| formula | space group | method | result |
|---|---|---|---|
| AlIrRuHf | F-43m | PET-OMat-S (machine-learned potential) | unit cell volume (16 atoms) 247.5 Å³; volume per atom 15.47 Å³ |
| NbTaC2 | P4/mmm | GGA-PBE | unit cell volume 44.91 Å³; number of formula units Z 1; volume per atom 11.23 Å³ |
| Sn6Tl6MgCs6 | R-3 | r²SCAN | unit cell volume (hexagonal axes) 2378 Å³; number of atoms in the cell 57; volume per atom 41.72 Å³ |
| W6GeSi | Pm-3 | r²SCAN | unit cell volume (8 atoms) 120.4 Å³ |
| Co2Cs2O5 | C2/m | r²SCAN+U | unit cell volume 420.1 Å³; number of formula units Z 2; volume per atom 23.34 Å³ |
| CoNaCsCl4 | P21/m | r²SCAN+U+rVV10 | unit cell volume (Z = 2) 394.4 Å³ |
| GaPd2Dy | Pnma | GGA-PBE | unit cell volume (16 atoms) 296.6 Å³; volume per atom 18.54 Å³ |
| LiZnSb (lithium zinc antimonide) | P4/nmm | SevenNet-0 (machine-learned potential) | unit cell volume (6 atoms) 129.2 Å³ |
| Sb2SSe2 | R-3m | r²SCAN+D4 | unit cell volume (hexagonal axes, 15 atoms) 393.7 Å³; volume per atom 26.25 Å³ |
| Ir5MnSc2B2 | P4/mbm | r²SCAN | unit cell volume (Z = 2) 268.2 Å³; volume per atom 13.41 Å³ |
| BSbO4 | I41/amd | MACE-MPA-0 (machine-learned potential) | unit cell volume 223.1 Å³; number of atoms in the cell 24 |
| ordered Cd0.5Mg0.25Zn0.25Te | Fmm2 | GGA-PBE | unit cell volume 1089 Å³; number of atoms in the cell 32 |
| 3R-silver aluminium oxide | - | GGA-PBEsol | unit cell volume (hexagonal axes, 12 atoms) 131.4 Å³ |
| Ga2CdSe2S2 | C2 | HSE06+D3 | unit cell volume (Z = 2) 325.6 Å³ |
| Zr2Si (dizirconium silicide) | I4/mcm | r²SCAN+rVV10 | unit cell volume (12 atoms) 231.1 Å³ |
| Ta4N5 | I4/m | GGA-PBEsol | unit cell volume 198.1 Å³; number of atoms in the cell 18 |
| AlMg2 | C2/c | PET-OMAD-S (machine-learned potential) | unit cell volume 240.0 Å³; number of atoms in the cell 12 |
| Al2Ag3Te4I | I-4m2 | r²SCANh | unit cell volume (Z = 2) 630.2 Å³; volume per atom 31.51 Å³ |
| CdKSbI5Br | P1 | HSE06 | unit cell volume (9 atoms) 396.2 Å³ |
| Ti2C (dititanium carbide) | P42/mnm | r²SCAN | unit cell volume 78.84 Å³; number of formula units Z 2 |
| In3HgF3 | P21/m | r²SCAN+rVV10 | unit cell volume (14 atoms) 291.1 Å³; volume per atom 20.79 Å³ |
| Al3Cu2NiHfY2 | Amm2 | HSE06 | unit cell volume (Z = 2) 323.6 Å³ |
| Ag2Ba3 | R-3 | r²SCAN+rVV10 | unit cell volume (hexagonal axes) 1789 Å³; number of formula units Z 9; volume per atom 39.76 Å³ |
| cubic trisilicon tetranitride | - | MS2 | unit cell volume (56 atoms) 460.3 Å³ |
| NbRh3In2 | P4/mmm | r²SCAN | unit cell volume (6 atoms) 97.26 Å³ |
| zinc blende GeSi | F-43m | HSE06+D3 | unit cell volume 165.8 Å³; number of formula units Z 4 |
| Zn4CuPt3 | I4/mmm | r²SCAN | unit cell volume (16 atoms) 221.1 Å³ |
| Bi2BeK3Cs | R3m | HSE06 | unit cell volume (hexagonal axes) 951.6 Å³; number of formula units Z 3 |
| half-Heusler PbPdZr | F-43m | r²SCANh | unit cell volume 264.7 Å³; number of atoms in the cell 12 |
| K5O2I | Cmcm | r²SCAN+rVV10 | unit cell volume (Z = 4) 950.1 Å³ |
| BaAu2GaGe | P4/nmm | PET-OMat-S (machine-learned potential) | unit cell volume (Z = 2) 235.5 Å³; volume per atom 23.55 Å³ |
| Si2O3(OH)2·2H2O | Cc | r²SCAN+rVV10 | unit cell volume (60 atoms) 718.8 Å³ |